Calculated properties

## vanadium(111) on a platinum silicide (101) substrate
r2SCAN+rVV10 results
work of separation: 4.76 J/m²
shortest distance across: 2.39 Å
contact potential: -1.47 eV

## tantalum(110) on a calcium fluoride (111) substrate
r2SCAN+rVV10 results
remark: this method failed a lab check: work of separation
work of separation: 0.586 J/m²